With N12-SX, we obtain for hexagonal At<sub>2</sub>Sn (#186) a calculated band gap E<sub>g</sub> of 1.56 eV. With r²SCAN, we obtain for tetragonal Mn<sub>4</sub>MoTi<sub>3</sub> (#123) a calculated band gap E<sub>g</sub> of 0.00 eV. With HSE, we obtain for tetragonal Li<sub>2</sub>PbSiTe<sub>4</sub> (#121) a calculated band gap E<sub>g</sub> of 1.43 eV. With r²SCAN, we obtain for trigonal C<sub>2</sub>In<sub>2</sub>V<sub>3</sub>Zr (#156) a calculated band gap E<sub>g</sub> of 0.00 eV. With HSE, we obtain for a (101) film of Mg2Pt4Pd2B (about 9 Å thick ({111} on the underlying cubic axes), with Ag for the outermost Mg) a calculated band gap E<sub>g</sub> of 0.00 eV. With HSE, we obtain for tetragonal Cl<sub>7</sub>InK<sub>2</sub>Mg<sub>2</sub> (#139) a calculated band gap E<sub>g</sub> of 4.99 eV. With r2SCAN+rVV10, we obtain for tetragonal B<sub>2</sub>C<sub>6</sub>F<sub>8</sub>O<sub>6</sub>Ru (#87) a calculated band gap E<sub>g</sub> of 5.75 eV. With HSE, we obtain for tetragonal MnPt<sub>4</sub>Ru<sub>5</sub> (#123) (remark: not the ground state; doubtful) a calculated band gap E<sub>g</sub> of 0.00 eV. With HSE, we obtain for tetragonal Al<sub>3</sub>Rh<sub>4</sub>Ti (#123) a calculated band gap E<sub>g</sub> of 0.00 eV. With HSE06+D3, we obtain for Ti8OsCu2Te (Pmmm) a calculated band gap E<sub>g</sub> of 0.00 eV. Calculations on monoclinic AmF<sub>8</sub>Ra<sub>2</sub> (#12) with HSE yield a calculated band gap E<sub>g</sub> of 3.46 eV. With HSE, we obtain for orthorhombic Ca<sub>3</sub>Cr<sub>2</sub>O<sub>7</sub> (#36) a calculated band gap E<sub>g</sub> of 2.41 eV. With HSE, we obtain for tetragonal InLiS<sub>4</sub>Zn<sub>2</sub> (#121) a calculated band gap E<sub>g</sub> of 3.23 eV. Calculations on hexagonal Cu<sub>2</sub>Ti (#191) with LAK yield a calculated band gap E<sub>g</sub> of 0.00 eV. Calculations on CeSnBi2 (C2/m) with HSE yield a calculated band gap E<sub>g</sub> of 0.00 eV. With HSE, we obtain for Be2Mo2BN5 (R3m) a calculated band gap E<sub>g</sub> of 2.05 eV. Calculations on triclinic FeLi<sub>3</sub>O<sub>14</sub>P<sub>4</sub>V (#1) with HSE yield a calculated band gap E<sub>g</sub> of 2.20 eV. With AM05, we obtain for monoclinic As<sub>2</sub>Sc<sub>4</sub>Se<sub>3</sub> (#12) (uniaxially strained by +1.5% along [010]) a calculated band gap E<sub>g</sub> of 0.20 eV. With revPBE0, we obtain for rhombohedral Al<sub>2</sub>S<sub>5</sub>SeZn<sub>3</sub> (#146) ((0001) biaxial strain, ε = +3%) a calculated band gap E<sub>g</sub> of 3.87 eV. With vdW-DF3-opt1, we obtain for Au6InO8 (Fm-3m) a calculated band gap E<sub>g</sub> of 0.00 eV. Calculations on monoclinic AgMg<sub>8</sub>Zn<sub>2</sub> (#12) with r²SCAN yield a calculated band gap E<sub>g</sub> of 0.00 eV. With HSE, we obtain for triclinic Br<sub>3</sub>INb<sub>2</sub>O<sub>2</sub> (#1) a calculated band gap E<sub>g</sub> of 1.70 eV. With HSE, we obtain for monoclinic CdH<sub>6</sub>I<sub>2</sub>N<sub>2</sub> (#12) a calculated band gap E<sub>g</sub> of 3.88 eV. Calculations on monoclinic Hg<sub>3</sub>SeTe<sub>2</sub> (#9) with r²SCAN yield a calculated band gap E<sub>g</sub> of 0.00 eV.